Simulation summary

- GdBaLiS₃ [Cmcm]: HSE06 calculated band gap 2.8 eV
- Ir₂RuCr [P4/mmm]: r²SCAN unscreened plasma energy of free electrons 7.08 eV, least unscreened plasma energy over polarisations 6.99 eV, sunlight absorbed by an opaque piece 31 %, daylight through a 10 nm film 8 %, width of hyperbolic range 0.00 eV, mean interband ε2 from 800 to 2500 nm 48
- Zn₆Ba₅ [Cmmm]: r²SCAN volume 33 Å³/atom
- amorphous Si66Ti25Sr9 oxide: r2SCAN+rVV10 (remark: a learned potential made the glass; this method failed its lab check; its conductivities tend to be low) Allen-Feldman thermal conductivity (600 K) 1.01 W/(m K)
- Nb3Si2 [P4/mbm]: r²SCAN highest phonon frequency 472 cm-1, mean phonon frequency 250 cm-1, Debye temperature of the mean phonon frequency 479 K, widest phonon gap 92 cm-1, zero point energy 46.4 meV/atom, isochoric specific heat at 298 K 0.325 J/(g K)
- NiCa₂Te₄O₁₀Cl₂ [P1̄]: r²SCAN largest spin moment on one atom 1.618 μB
- YTbNBr₃ [C2/m]: HSE06 (remark: 4f levels left out) calculated band gap 2.8 eV
- scheelite hafnium germanate, Oᵢ: r2SCAN with HSE06 band edges zero phonon line (electron capture at charge +1) 5.16 eV, relaxation energy (electron capture at charge +1) 1.03 eV, emission peak if radiative (electron capture at charge +1) 4.13 eV, emission width at 300 K (electron capture at charge +1) 0.66 eV
- CsAmCl6 [R-3m]: r2SCAN+rVV10 hole mass (in the ab plane) 2.8 m_e
- Ni₃Ta₂S₈ [Pbam]: r2SCAN + spin-orbit coupling (remark: The undoped crystal's own electrons and holes change the coefficient by 10 μV/K or more up to 10¹⁹ per cm³ at 600 K and up to 10²⁰ at 900 K, and the second set's often at heavier doping and lower temperature too. Those values, of which some even have their sign reversed, hang on the gap, and on giving electrons and holes the same relaxation time. r2SCAN usually makes a gap too narrow) undoped carriers of each sign (600 K) 4.7e+17 per cm³, undoped carriers of each sign (900 K) 8.5e+18 per cm³
- monoclinic barium bismuth oxide [C2/m], temperature: 900, bands: hse06, carriers: holes, doping: 19: strained cells' stresses (r2SCAN) longitudinal modulus, as AMSET was given it 180 GPa
- GaInAu [P4/nmm]: r²SCAN permittivity at 633 nm (ε1) -4.6, permittivity at 633 nm (ε2) 29
- CuLuB₅O₁₀ [Ibam]: r²SCAN bulk modulus 139 GPa
- titanium(IV) carbide [P6̄m2]: MACE-MPA-0 (machine-learned potential) (remark: doubtful: the cell is unstable against strain in DFT) shear modulus (Hill average) 36.60 GPa, Young's modulus (Hill average) 104.6 GPa, elastic constant C11 372.6 GPa, elastic constant C12 204.0 GPa, elastic constant C13 165.0 GPa, elastic constant C33 398.2 GPa [experiment: TiC (Fm-3m): shear modulus = 193 GPa (298 K); TiC (fcc, Fm-3m): Young's modulus = 470 GPa]
- Zn2Sn2AsP3 [C2], P vacancy, site 4c at 0.25 0.26 0.77: DD-RSH-CAM (remark: further charges may be stable) transition level above valence band (+1/0) 0.64 eV, transition level below conduction band (+1/0) 0.82 eV, transition level above valence band (0/-1) 0.96 eV, transition level below conduction band (0/-1) 0.50 eV
- BiGa₂In₄ [Cmmm]: r²SCAN electrons per atom (filled shells, In 5s) 1.3, band centre from the Fermi level (filled shells, In 5s) -4.38 eV, electrons per atom (filled shells, In 5p) 1.6, electrons per atom (filled shells, Ga 4s) 1.2, band centre from the Fermi level (filled shells, Ga 4s) -5.92 eV, electrons per atom (filled shells, Ga 4p) 2.1
- RuNaF₆ [P312]: QSGW calculated band gap 7.3 eV
- Be₂CaAs₂ [P3̄m1], at 300 K: r²SCAN frequency below which heat is carried in 100 nm grains (50%) 124 cm-1, frequency below which heat is carried in 100 nm grains (90%) 179 cm-1
- Os₃PaB [Pm3̄m]: r²SCAN magnetic moment 0.0 μB/atom
- cubic CdS(100)/cubic CuBr(100) heterostructure, fit 2: r2SCAN+rVV10 with HSE06 band edges (remark: not checked against measurements) valence offset (film less substrate) -1.30 eV, conduction offset (film less substrate) -1.38 eV
- CuPuBr6 [C2/m]: r2SCAN+U+rVV10 site moments (Cu) -0.47 μB, site moments (Pu) 4.06 μB
- MoO2-type technetium(IV) oxide: r²SCAN elastic constant (C44) 160 GPa, elastic constant (C55) 77.9 GPa, elastic constant (C66) 217 GPa, elastic constant (C15) 13.3 GPa, elastic constant (C25) -34.8 GPa, elastic constant (C35) -8.9 GPa
- Al₄NiSc [Pmma]: r²SCAN absorption of a small sphere in water (400 to 700 nm) 11 μm²/μm³, absorption of a small sphere in water (700 to 1350 nm) 3.1 μm²/μm³
- filled skutterudite Ru₄ThP₁₂: r²SCAN formation energy -0.8 eV/atom
- NaLi2TaO4 [I-42m]: r²SCAN electron effective mass 0.81 m_e
- Na₃Te₂I [P6₃/mmc]: HSE06 calculated band gap 1.5 eV
- AuAgTi₂ [Pmma]: r²SCAN colour CIELAB (L*) 82, colour CIELAB (a*) -2, colour CIELAB (b*) 13, colour CIELAB (C*) 13
- Mg5SSe4 [I4/mmm], +1.5% biaxial strain in the (001) plane: r²SCAN volume 20 Å³/atom
- CuPdRhHf [Pmmm]: r²SCAN electrons per atom (filled shells, Hf 5d) 2.9, band centre from the Fermi level (filled shells, Hf 5d) -4.04 eV, electrons per atom (filled shells, Rh 4d) 8.4, band centre from the Fermi level (filled shells, Rh 4d) -3.40 eV, electrons per atom (filled shells, Pd 4d) 9.2, band centre from the Fermi level (filled shells, Pd 4d) -4.38 eV
- Fe3B [I-42m], +3% biaxial strain in the (001) plane, other dimensions held: r²SCAN density of states within about 0.4 eV of the Fermi level 0.565 states/eV per atom, spin polarisation near the Fermi level -35.78 %, largest spin moment on one atom 2.576 μB
- Pd₄La₃Sb₄ [Immm]: r²SCAN states at the Fermi level 0.37 per eV per atom
- MgCd2O3 [Cmc21]: r²SCAN vibrational free energy (50 K) 56 meV/atom, vibrational free energy (100 K) 53 meV/atom, vibrational free energy (200 K) 40 meV/atom, vibrational free energy (298 K) 19 meV/atom, vibrational free energy (600 K) -83 meV/atom, vibrational free energy (1000 K) -275 meV/atom